Task: estimate the r2SCAN meta-GGA result for In4SbAsBi2 [I-4] (remark: without LO-TO splitting).
Answer: highest optical phonon frequency at Γ 197 cm⁻¹

Q: What does SevenNet-0 (machine-learned potential) give for the magnesium yttrium iridium germanide MgYIr2Ge2 [P-3m1, #164] (remark: without LO-TO splitting)?
A: The highest optical phonon frequency at Γ is 272 cm⁻¹.

Task: estimate the r2SCAN meta-GGA result for NdZnSbO [P4/nmm] (remark: without LO-TO splitting).
Answer: highest optical phonon frequency at Γ 441 cm⁻¹

Task: estimate the PET-OMat-S (machine-learned potential) result for ZnInGaSe2Te2 [C2] (remark: without LO-TO splitting).
Answer: highest optical phonon frequency at Γ 222 cm⁻¹

Q: What does MACE-MPA-0 (machine-learned potential) give for CaNiAsN [P4/nmm, #129] (remark: without LO-TO splitting)?
A: The highest optical phonon frequency at Γ is 787 cm⁻¹.

Q: What does r2SCAN meta-GGA give for Li2Ag3PuO6 [C2/m] (remark: without LO-TO splitting)?
A: The highest optical phonon frequency at Γ is 668 cm⁻¹.

Q: What does r2SCAN+D3(BJ) give for AuNO2F6 [P2/m, #10] (external pressure of 2 GPa) (remark: without LO-TO splitting)?
A: The highest optical phonon frequency at Γ is 2449 cm⁻¹.

Task: estimate the DFT (PBEsol) result for the Pd-Ni compound PdNi5 [P-62m, #189] (remark: without LO-TO splitting).
Answer: highest optical phonon frequency at Γ 286 cm⁻¹

Q: What does r2SCAN meta-GGA give for GeSiON2 [P2_1, #4] (remark: without LO-TO splitting)?
A: The highest optical phonon frequency at Γ is 1012 cm⁻¹.

Task: estimate the r2SCAN+rVV10 result for the scandium selenide ScSe3 [Cmcm, #63] (remark: without LO-TO splitting).
Answer: highest optical phonon frequency at Γ 230 cm⁻¹

Q: What does DFT (PBEsol) give for InGaPBi [P3m1] (on the lattice of InGaPSb) (remark: without LO-TO splitting)?
A: The highest optical phonon frequency at Γ is 339 cm⁻¹.

Task: estimate the DFT (PBEsol) result for BaHgPH [P4/nmm, #129] (remark: without LO-TO splitting).
Answer: highest optical phonon frequency at Γ 789 cm⁻¹

Q: What does r2SCAN+rVV10 give for Sb2F7 [P2_1/m, #11] (remark: without LO-TO splitting)?
A: The highest optical phonon frequency at Γ is 666 cm⁻¹.

Task: estimate the MACE-MPA-0 (machine-learned potential) result for Zr2Pt7 [C2/m] (remark: without LO-TO splitting).
Answer: highest optical phonon frequency at Γ 259 cm⁻¹

Q: What does sX-LDA give for H [P63/mmc] (at 4 GPa) (remark: without LO-TO splitting)?
A: The highest optical phonon frequency at Γ is 4520 cm⁻¹.

Q: What does r2SCAN meta-GGA give for Pt2ZrTeSe5 [Cm, #8] (remark: without LO-TO splitting)?
A: The highest optical phonon frequency at Γ is 261 cm⁻¹.

Q: What does optPBE-vdW give for TaMnIrAl [F-43m] (-0.75% uniaxial strain along [111]) (remark: without LO-TO splitting)?
A: The highest optical phonon frequency at Γ is 308 cm⁻¹.

Q: What does PET-OMat-S (machine-learned potential) give for the Fe-Ni compound Fe2Ni [Cmcm, #63] (remark: without LO-TO splitting)?
A: The highest optical phonon frequency at Γ is 294 cm⁻¹.

Task: estimate the DFT (PBEsol) result for the tungsten niobium carbide WNb2C3 [Cm, #8] (remark: without LO-TO splitting).
Answer: highest optical phonon frequency at Γ 644 cm⁻¹

Task: estimate the SevenNet-0 (machine-learned potential) result for In2Al2B3N7 [Imm2] (remark: without LO-TO splitting).
Answer: highest optical phonon frequency at Γ 1047 cm⁻¹

Task: estimate the r2SCAN meta-GGA result for ZrGe2O6 [C2/c] (remark: without LO-TO splitting).
Answer: highest optical phonon frequency at Γ 975 cm⁻¹

Task: estimate the DFT-LDA result for IrAgZnGa [F-43m] (remark: without LO-TO splitting).
Answer: highest optical phonon frequency at Γ 200 cm⁻¹

Q: What does r2SCAN meta-GGA give for the tantalum germanide Ta3Ge [P4_2/n, #86] (remark: without LO-TO splitting)?
A: The highest optical phonon frequency at Γ is 284 cm⁻¹.

Task: estimate the r2SCAN+rVV10 result for BaCa4Te5 [C2/m] (remark: without LO-TO splitting).
Answer: highest optical phonon frequency at Γ 199 cm⁻¹